rhenium tetrachloride (ReCl4) [No. 13] was studied in r2SCAN+rVV10, where its cell volume V equals 243.7 Å³, its number of atoms in the cell equals 10 and its volume per atom equals 24.37 Å³.
Within r²SCAN, BeHgZnTe3 [No. 44] is found to have a cell volume (12 atoms) of 343.1 Å³.
chalcostibite copper antimony disulfide was studied in vdW-DF2, where its volume of the conventional unit cell equals 388.8 Å³, its number of formula units Z equals 4 and its volume per atom equals 24.30 Å³.
Within r2SCAN+SOC, NbWMo2Si8 [No. 47] is found to have a cell volume of 164.1 Å³ and a number of atoms in the cell of 12.
Within rigid-ion Morse (force field), barium orthogermanate (Ba2GeO4) [No. 62] is found to have a volume of the unit cell of 490.9 Å³ and a number of formula units Z of 4.
Within r²SCAN, NaBiTi2O6 [P4mm] (remark: doubtful: it relaxed to a cell whose proportions differ from the given one's by over 8%) is found to have a unit-cell volume of 124.2 Å³ and a number of formula units Z of 1.
Rb3NaFe2Cl8 [No. 12] was studied in r2SCAN+U+rVV10, where its cell volume equals 813.1 Å³ and its number of atoms in the cell equals 28.
Bi2O2(SO3) [No. 2] was studied in r2SCAN+rVV10, where its volume of the conventional unit cell equals 439.7 Å³, its number of formula units Z equals 4 and its volume per atom equals 13.74 Å³.
BaPdSn3 [No. 107] was studied in r²SCAN, where its unit cell volume (10 atoms) equals 273.5 Å³.
Within r2SCAN+rVV10, PtPbBi [No. 198] is found to have a volume of the unit cell of 305.9 Å³, a number of formula units Z of 4 and a volume per atom of 25.49 Å³.
Ti3Ru3AsP2 [No. 189] was studied in r2SCAN+rVV10, where its cell volume V equals 126.4 Å³ and its number of atoms in the cell equals 9.
Mo2Ru [Fd-3m] was studied in HSE06, where its unit cell volume equals 363.6 Å³ and its number of formula units Z equals 8.
LaAuMn2 [No. 160] was studied in PBEsol (remark: not the ground state), where its conventional cell volume (hexagonal axes, Z = 3) equals 254.6 Å³ and its volume per atom equals 21.22 Å³.
Cs2TaBr6 [Fm-3m] was studied in MACE-MPA-0 (machine-learned potential), where its volume of the conventional unit cell (36 atoms) equals 1384 Å³.
Ge2SiC2 [No. 46] was studied in r²SCAN, where its unit cell volume equals 265.5 Å³, its number of atoms in the cell equals 20 and its volume per atom equals 13.28 Å³.
Ba2ZnTeF4 [No. 6] was studied in r²SCAN, where its unit cell volume (Z = 1) equals 167.4 Å³ and its volume per atom equals 20.93 Å³.
Within r²SCAN, breyite (calcium metasilicate) is found to have a unit cell volume of 375.9 Å³, a number of atoms in the cell of 30 and a volume per atom of 12.53 Å³.
In3AlN3As [No. 8] was studied in PBEsol, where its unit cell volume (16 atoms) equals 264.2 Å³ and its volume per atom equals 16.51 Å³.
CuPS [No. 62] was studied in PBEsol, where its volume of the conventional unit cell equals 203.1 Å³ and its number of atoms in the cell equals 12.
Within r²SCAN, Ca3Cu2O4Cl2 [No. 139] is found to have a volume of the conventional unit cell of 316.8 Å³, a number of formula units Z of 2 and a volume per atom of 14.40 Å³.
Within r²SCAN, MoPt5 [No. 189] is found to have a volume of the unit cell (Z = 1) of 91.78 Å³.
Ba24Th7PaSbS55 [No. 8] was studied in r2SCAN+rVV10, where its unit cell volume (176 atoms) equals 4967 Å³.
Within SevenNet-l3i5 (machine-learned potential), Au4Co5Sn3 [No. 156] is found to have a cell volume V (12 atoms) of 197.4 Å³.
MgMnO2 [No. 123] was studied in LDA (remark: not the ground state), where its unit-cell volume equals 37.04 Å³ and its number of atoms in the cell equals 4.